Computed values

At the DFT-r2SCAN level, the sodium iron oxide Na3Fe2O4 in #15 shows a total moment μ_tot of 0.00 μB per formula unit. At the DFT-r2SCAN level, calcium metagermanate (CaGeO3) in #148 shows a total moment μ_tot of 0.00 μB per formula unit. At the PBEsol+SOC level, intermetallic Co2Fe3 in #12 (remark: another spin order may be lower) shows a total moment μ_tot of 11.10 μB per formula unit. According to PW91, Mn2ReCSn in P4/mmm (remark: another spin order may be lower) has a total moment μ_tot of 2.85 μB per formula unit. At the DFT-PBE level, MnCoSn4 in I422 (remark: not the ground state) shows a total moment μ_tot of 3.05 μB per formula unit. According to r²SCAN+U, the barium iron niobium oxide Ba3FeNb2O9 in #12 has a total moment μ_tot of 0.00 μB per formula unit. According to r²SCAN+D4, CdSiN2 in #33 has a total moment μ_tot of 0.00 μB per formula unit. At the r²SCAN+rVV10 level, phosphorus pentaselenide (P2Se5) in #14 shows a total moment μ_tot of 0.00 μB per formula unit. According to r²SCAN+rVV10, trifluorosilanol (Si(OH)F3) in #2 has a total moment μ_tot of 0.00 μB per formula unit. According to DFT-r2SCAN, intermetallic Li2Pd2Al in #166 has a total moment μ_tot of 0.00 μB per formula unit. At the r²SCAN+rVV10 level, the magnesium cadmium zinc sulfide MgCdZn2S4 in #82 shows a total moment μ_tot of 0.00 μB per formula unit. At the r²SCAN+U level, Li2MgNiF6 in R3 shows a total moment μ_tot of 2.0 μB per formula unit. At the DFT-PBE level, Ba2PCl in #166 shows a total moment μ_tot of 0.00 μB per formula unit. At the DFT-HSE06 level, intermetallic Fe5Ir in #38 (remark: doubtful; another spin order may be lower) shows a total moment μ_tot of 14.87 μB per formula unit. According to DFT-HSE06, BaSrCaFeO6 in P42/mmc (remark: another spin order may be lower) has a total moment μ_tot of 4.0 μB per formula unit. At the r²SCAN+U level, the francium sodium plutonium iodide Fr2NaPuI6 in #225 shows a total moment μ_tot of 5.0 μB per formula unit.